Computed values

* ZrTa₄C₅ [Immm]: PBE unit cell volume (Z = 2) 230.5 Å³, volume per atom 11.52 Å³
* K₃NiCl₆ [P4/mnc]: r²SCAN+U+rVV10 unit cell volume 533.8 Å³, number of formula units Z 2, volume per atom 26.69 Å³